First-principles data

Formula; Space group; System; Functional; Remark; Result
NdMoO4Br; P-1, No. 2; missing neodymium atom, on the 2i (0.14, 0.13, 0.73) site; r²SCAN with HSE06 band edges; -; FWHM at 300 K of the luminescence from hole capture by a centre of charge -3 0.56 eV
Ir4MgZnTi2; I4/mmm; -; DFT-PBEsol; -; density of states within about 0.2 eV of the Fermi energy 0.131 states/eV per atom
TaO2I; Cmcm, No. 63; T = 600 K; r²SCAN+rVV10; -; "50% thermal conductivity accumulation frequency at 100 nm grain size 81 cm^-1; 90% thermal conductivity accumulation frequency at 100 nm grain size 377 cm^-1"
SrZnBi2; I4/mmm, No. 139; -; PBEsol+SOC; -; "critical temperature Tc (Coulomb pseudopotential μ* = 0.10) 0.28 K; critical temperature Tc (Coulomb pseudopotential μ* = 0.16) 0.00 K"
SrTeS3; Pna21; -; DFT-r2SCAN; -; "density ρ 3.76 g/cm3; formation energy with respect to competing phases 13 meV/atom; atomization energy per atom 3.58 eV per atom"
In2Ga4Te3Se3; Cm, No. 8; sheet, 1 monolayer; DFT (LDA); doubtful; surface ionization potential (IP) 5.6 eV
ordered Ge0.25Si0.75; P-6m2, No. 187; same cell size and shape as SnSi3; DFT-r2SCAN; -; minimum optical phonon frequency ω_min at the Γ point (imaginary modes negative) 76.94 cm^-1
ScIrS3; P21/c; -; r²SCAN+rVV10; -; net magnetic moment μ 0.0 μ_B/atom
CaEu2(BO3)2; C2/m; -; DFT-r2SCAN; -; "average QTAIM charge of Ca 1.58 e; average QTAIM charge of Eu 1.61 e; average QTAIM charge of B 2.39 e; average QTAIM charge of O -1.60 e"
Cd3SSe2; I-4m2, No. 119; -; r²SCAN0; -; calculated band gap 2.5 eV
MgRhBi2; P-3m1, No. 164; -; DFT-r2SCAN; -; ΔEf -0.3 eV per atom
Ag15AuSn8Te16Se8; P1, No. 1; -; r²SCAN+rVV10; -; net magnetic moment μ 0.0 μ_B/atom
Zr3Au4Sn4; I-42m; -; DFT-r2SCAN; -; "stiffness matrix element C11 144 GPa; stiffness matrix element C12 85.0 GPa; stiffness matrix element C13 80.8 GPa; stiffness matrix element C33 140 GPa; stiffness matrix element C44 50.8 GPa; stiffness matrix element C66 55.2 GPa"
HfTi2Pd; P4mm, No. 99; -; DFT-r2SCAN; -; "width of the hyperbolic frequency range 0.00 eV; interband ε2 averaged over 800–2500 nm 49"
HfTiIr2Co2Zn2; P-4m2; neutral Zn vacancy (site 1 of 2), 32-atom cell; optB88-vdW; doubtful: the average over energy may be far from the value at the Fermi level itself, and can even change the other way; density of states within about 0.4 eV of the Fermi energy 0.455 states/eV per atom
GaP–Al0.9375Ga0.0625As0.0625P0.9375 heterointerface (substrate: GaP(001)); -; -; HSE06+SOC; -; "CBM of the second layer relative to the first layer -0.573 eV; VBM of the first layer relative to the second layer 0.497 eV; calculated band gap of the first layer 2.218 eV; calculated band gap of the second layer 2.142 eV"